Computed values

With r2SCAN+SOC, we obtain for Ti_Zr in YZrN2 (space group R-3m, No. 166) (1 in 7) a density of states within about 0.4 eV of the Fermi level of 0.242 states/eV per atom.
With r2SCAN+U, we obtain for BaBi3Fe3TiO12 (space group R3) a mean on site force constant (Ba) of 140 N/m, a mean on site force constant (Bi) of 175 N/m, a mean on site force constant (Fe) of 231 N/m, a mean on site force constant (Ti) of 367 N/m and a mean on site force constant (O) of 160 N/m.
Calculations on AgNi2GaF8 (space group Cmmm, No. 65) with r2SCAN+U yield a field gradient Vzz (Ga) of 4.96 ×10²¹ V/m², a field gradient's asymmetry (Ga) of 0.60, a quadrupole coupling size (Ga) of 20.5 MHz and a highest NQR line (Ga) of 10.9 MHz.
Calculations on Hf2ZrTaN (space group P4/mmm, No. 123) with r2SCAN yield an interband ε2 (3 eV) of 14 and an interband ε2 (5 eV) of 7.0.
Calculations on In2Te3 (space group Cmc21, No. 36) (+1% biaxial strain in the (001) plane, other dimensions held) with r2SCAN+D3(BJ) yield an energy relative to the unstrained cell of 1.193 meV/atom and a mean in-plane stress, positive in tension of 0.570 GPa.
Calculations on Ba2Bi2O2Te3 (space group C2/m, No. 12) (at 600 K) with r2SCAN+rVV10 yield a lattice thermal conductivity of 0.83 W/(m K), an isotopically pure lattice thermal conductivity of 0.83 W/(m K), a lattice thermal conductivity in 100 nm grains of 0.73 W/(m K), a lattice thermal diffusivity of 0.61 mm²/s, an isochoric heat capacity of 1.36 MJ/(m³ K) and a heat capacity weighted anharmonic linewidth percent of frequency of 4.1.
Calculations on Ba3O2Br2 (space group C2/m, No. 12) with r2SCAN+rVV10 yield a mean Bader charge (Ba) of 1.50 e, a mean Bader charge (O) of -1.44 e and a mean Bader charge (Br) of -0.81 e.
With HSE06, we obtain for Sr2MnTe3 (space group Pnma, No. 62) a theoretical least direct gap of 2.16 eV and a theoretical band gap with spin-orbit coupling of 2.05 eV.
With r2SCAN, we obtain for SrP3 (space group C2/m, No. 12) a formation energy of -0.78 eV/atom.
With r2SCAN+rVV10, we obtain for K4OSe (space group P21/c) an electron density of states mass of 0.37 m_e, an effective density of conduction states at 300 K of 5.6e+18 per cm³, a distance to the next conduction band of 1.78 eV, a hole mass of 5.9 m_e, a hole density of states mass of 5.1 m_e and an effective density of valence states at 300 K of 2.9e+20 per cm³.
Calculations on Sr5In2Se6 (space group R-3m, No. 166) with HSE06 yield a theoretical band gap of 1.43 eV.
Calculations on Sc2SbS (space group Pnma, No. 62) with Ziman's formula (on r2SCAN's electron-phonon coupling, with PBEsol's spin-orbit correction) yield a rise of the phonon-limited resistivity with temperature at 300 K in r2SCAN, with any correction for spin-orbit coupling of 0.382 % per K.
With Boltzmann equation in PBEsol, we obtain for 9R perovskite BaSiO3 (temperature: 300) a mean lattice thermal conductivity at 300 K by the Boltzmann equation in PBEsol of 6.50 W/(m K), a lattice thermal conductivity in its worst direction at 300 K by the Boltzmann equation in PBEsol of 5.62 W/(m K), a ratio of the best direction's lattice thermal conductivity to the worst's at 300 K by the Boltzmann equation in PBEsol of 1.47, a mean width of the phonons, as a share of their frequency, at 300 K by the Boltzmann equation in PBEsol of 2.72 % and a share of the lattice thermal conductivity that is tunnelling between modes at 300 K by the Boltzmann equation in PBEsol of 8.45 %.
Calculations on Cs2U3S8 (space group C2/m) with r2SCAN+rVV10 yield an electrons per atom (filled shells, Cs 5p) of 6.0, a band centre from the valence band top (filled shells, Cs 5p) of -8.33 eV, an electrons per atom (filled shells, U 6d) of 2.5, an electrons per atom (filled shells, U 5f) of 2.8, a band centre from the valence band top (filled shells, U 5f) of -1.38 eV and an electrons per atom (filled shells, S 3p) of 4.5.
With vdW-DF2, we obtain for monoclinic TaNi3 a net magnetic moment of 0.00 μB/atom.
Calculations on U5Re3C8 (space group P4/mbm) with r2SCAN yield a mean Bader basin volume (U) of 16.5 Å³, a mean Bader basin volume (Re) of 14.4 Å³ and a mean Bader basin volume (C) of 11.0 Å³.
Calculations on Sr2Ir4AlGe3 (space group P-4m2, No. 115) with r2SCAN yield a field gradient Vzz (Sr) of 1.44 ×10²¹ V/m², a field gradient's asymmetry (Sr) of 0.21, a quadrupole coupling size (Sr) of 10.6 MHz, a highest NQR line (Sr) of 1.76 MHz, a field gradient Vzz (Al) of -0.68 ×10²¹ V/m² and a field gradient's asymmetry (Al) of 0.00.
With rVV10, we obtain for a 2D sheet of TaOI2 (space group C2/m, No. 12) (2 layers) a cleavage energy of 0.34 J/m2.
With r2SCAN+U, we obtain for ZnInMoO4 (space group Imma) a shear modulus of 58 GPa and a Young's modulus of 155 GPa.
With r2SCAN, we obtain for YSn2 (space group Cmmm, No. 65) a unscreened plasma energy of free electrons of 4.55 eV, a least unscreened plasma energy over polarisations of 3.94 eV, a lowest plasmon of 13.94 eV, a plasmonic quality −ε1/ε2 at 633 nm of 0.19, a sunlight absorbed by an opaque piece of 38 % and a daylight through a 10 nm film of 24 %.
Calculations on RbLiWO4 (space group I-4, No. 82) (-2.4% uniaxial strain along [001]) with PET-OMAD-S (machine-learned potential) yield a lowest optical phonon at the zone centre (negative if imaginary) of 74.88 cm⁻¹.
With r2SCAN+rVV10 with HSE06 band edges, we obtain for the Pnma YAlO3 (110)/R-3c InF3 (0001) heterointerface a valence offset (film less substrate) of 2.21 eV and a conduction offset (film less substrate) of 3.13 eV.
With HSE06, we obtain for Ba2N2Br (space group C2/c) a bulk modulus of 36 GPa.
With r2SCAN with spin–orbit coupling, we obtain for electrons in half-Heusler TiNiSn (space group F-43m) (remark: The undoped crystal's own electrons and holes change the coefficient by 10 μV/K or more up to 10¹⁹ per cm³ at 600 K and up to 10²⁰ at 900 K, and the second set's often at heavier doping and lower temperature too. Those values hang on the gap, and on giving electrons and holes the same relaxation time. HSE06 gives these bands a gap of 0.60 eV) a Seebeck coefficient at 900 K (doping 1e+18 per cm³) of -67 μV/K, a Seebeck coefficient at 900 K (doping 1e+19 per cm³) of -146 μV/K, a Seebeck coefficient at 900 K (doping 1e+20 per cm³) of -311 μV/K and a Seebeck coefficient at 900 K (doping 1e+21 per cm³) of -159 μV/K.
With r2SCAN, we obtain for MoMn2Pt9 (space group P4/mmm) a resistivity times mean free path along worst axis of 25.0 ×10⁻¹⁶ Ω m² and a spin polarisation of current of 11 %.
Calculations on Ta3CP (space group Cmcm, No. 63) with r2SCAN yield an interband ε2 (3 eV) of 16 and an interband ε2 (5 eV) of 9.8.
Calculations on La4Ni3PtBi4 (space group P-43m) with MACE-MPA-0 (machine-learned potential) yield a formation energy of -0.79 eV/atom.
With r2SCAN, we obtain for LaScZn2 (space group P4/mmm) a mean Bader charge (La) of 1.06 e, a mean Bader charge (Sc) of 1.44 e and a mean Bader charge (Zn) of -1.25 e.
Experimentally, Mn3P2 (phase not stated) has a density of 5.12 g/cm³ (291 K). Calculations on Mn3P2 (space group R32, No. 155) with r2SCAN yield a density of 4.21 g/cm³, an energy above competing phases of 124 meV/atom and a cohesive energy of 3.72 eV/atom.
Experimentally, Bi2Ge3Te6 (R-3m) has a band gap of 0.24 eV (0 K). With HSE06 with spin-orbit coupling, we obtain for Bi2Ge3Te6 (space group R3m, No. 160) a theoretical band gap of 0.00 eV.
Calculations on CdZn3SeTe3 (space group R3m, No. 160) with PBEsol yield an elastic Debye temperature of 211.8 K.
Calculations on the Ag3Cu3P2S8(010) surface (space group P1, No. 1) (terminated by 2 S, with AgCu beneath, from the bulk band edges) with r2SCAN yield a surface electron affinity of 3.82 eV.